Formula  Symmetry  Theory  Molar heat capacity at constant volume at 50 K [J/(mol K)]  Molar heat capacity at constant volume at 100 K [J/(mol K)]  Molar heat capacity at constant volume at 200 K [J/(mol K)]  Molar heat capacity at constant volume at 298 K [J/(mol K)]  Molar heat capacity at constant volume at 600 K [J/(mol K)]  Molar heat capacity at constant volume at 1000 K [J/(mol K)]
ZrWO4  I41/amd  r2SCAN+U  12.6  39.0  84.6  111.0  138.0  145.2
CoBO3  R-3c  r2SCAN+U  2.0  14.5  47.0  70.0  102.5  115.5
Li5CrBr8  Cmmm  r2SCAN+U  125  235  311  330  344  347
Co2(AsO4)Cl  P21/m, #11  r2SCAN+U  27.2  75.2  129.6  155.2  184.8  193.6
CsK2AuO2  Pnma  r2SCAN  61.2  100.2  127.2  137.4  145.8  148.2
Fe(IO3)3  P63  r2SCAN  58  125  205  250  299  315
Mn15O20Br6  Fm-3m, #225  r2SCAN+U  139  357  644  795  955  996
CuMo2SbO8  C2/c, #15  r2SCAN  41  104  187  229  276  290